Simulation summary

## trigonal LiIrO2 (No. 164)
DFT-PBEsol results
cell volume (4 atoms): 41.36 Å³

## Na2Ag (I4/mcm)
DFT-r2SCAN results
cell volume (12 atoms): 318.6 Å³

## monoclinic La2LuAlO6 (No. 12)
PBE+D3 results
cell volume: 257.3 Å³
number of atoms in the cell: 20

## hexagonal V2CAs (No. 194)
PBE+D3 results
cell volume: 91.92 Å³
number of formula units Z: 2

## wurtzite ZnS (P63mc)
PBEsol+D3 results
cell volume: 74.90 Å³
number of formula units Z: 2
volume per atom: 18.72 Å³

## cubic Hf (No. 229)
LDA+SOC results
cell volume: 40.70 Å³
number of atoms in the cell: 2
volume per atom: 20.35 Å³

## CeAl2 (Fd-3m)
DFT-r2SCAN results
cell volume (24 atoms): 506.9 Å³
volume per atom: 21.12 Å³

## orthorhombic GaAl3Sb4 (No. 25)
MN15 results
cell volume: 229.9 Å³
number of formula units Z: 1

## monoclinic Ag3In (No. 12)
DFT-r2SCAN results
cell volume (8 atoms): 147.5 Å³

## tetragonal LaTi2PdIr (No. 107)
DFT (LDA) results
cell volume (10 atoms): 193.7 Å³

## tetragonal Ag2ZnBr4 (No. 82)
DFT-PBEsol results
cell volume: 394.0 Å³
number of atoms in the cell: 14

## monoclinic VMo4 (No. 12)
r²SCAN+SOC results
cell volume: 151.5 Å³
number of formula units Z: 2
volume per atom: 15.15 Å³